* InAlO3 (#160): DFT-PBEsol n_avg (long-wavelength limit, mean over directions) 2.003, n_e − n_o -0.066
* ScGa2AlN4 (#115): DFT-PBEsol n_avg (long-wavelength limit, mean over directions) 2.443, n_e − n_o 0.012
* Ca2AsBr (#166): DFT-PBEsol n_avg (long-wavelength limit, mean over directions) 2.505